Calculated properties

K₂CuGaP₂ (space group No. 62)
functional: r2SCAN+rVV10
ρ_calc: 3.26 g/cm³
formation energy ΔEcp relative to the most competing phases: -3 meV/atom
cohesive energy of the solid: 3.19 eV per atom

kutnahorite (CaMn(CO₃)₂), element: Mn
functional: PBEsol+U+V
average Hubbard interaction ⟨U⟩ by the linear-response (LR) method: 6.96 eV
linear-response inter-site V averaged over the ligands: 1.06 eV
fraction of d character at the top of the valence band in PBEsol+U+V: 16 %

LaAs₂ (space group No. 1)
functional: a switching path (energies and Berry phases in r2SCAN+rVV10)
intrinsic coercive electric field Ec: 25.1 MV/cm

LiCr2BO8 (space group P-4)
functional: r2SCAN
enthalpy of formation: -1.97 eV per atom

3R-CaSi₂ (space group No. 166)
functional: r2SCAN
near-Fermi-level density of states (DOS, window half-width ≈ 0.2 eV): 0.189 states/eV per atom
average electron speed at the Fermi level: 4.025 10⁵ m/s
isotropically averaged Drude plasma energy: 2.074 eV
bare in-plane plasma frequency ωp,ab: 1.827 eV
ωp ∥ c: 2.495 eV
direction-averaged ρλ: 49.34 10⁻¹⁶ Ω m²

Mg₂Cu (space group No. 70)
functional: r2SCAN
net spin moment: 0.00 μB/atom

ScZrTcPt (space group No. 216)
functional: r2SCAN
net spin moment: 0.00 μB/atom

Hg₃Au₂S₄ (space group No. 2)
functional: r2SCAN+rVV10
enthalpy of formation: -0.09 eV per atom